Computed values

1. diamond cubic Si in Fd-3m, C on Si's site next to interstitial Cu: DFT-HSE06 (remark: the host may rearrange around C_Si–Cu_i(-1); shallow levels aren't counted) lowest stable charge state -1 e
2. alpha-quartz GeO2 in P3121, Y on Ge's site next to a vacancy of O: DFT-HSE06 (remark: the host may rearrange around Y_Ge–v_O(-1); shallow levels aren't counted) lowest stable charge state -1 e
3. monoclinic hafnium(IV) oxide, pair made of Si replacing Hf and In replacing Hf: DFT-HSE06 (remark: some electrons of In_Hf–Si_Hf(-3) may be the host's own; shallow levels aren't counted) lowest stable charge state -3 e
4. hafnium zirconate in Pc, pair made of H at an interstitial site and Sr replacing Hf, atomically ordered alloy: DFT-HSE06 (remark: shallow levels aren't counted) lowest stable charge state -3 e
5. low quartz (silicon(IV) oxide), pair made of F at an interstitial site and As replacing Si: DFT-HSE06 (remark: the host may rearrange around As_Si–F_i(-2); shallow levels aren't counted) lowest stable charge state -2 e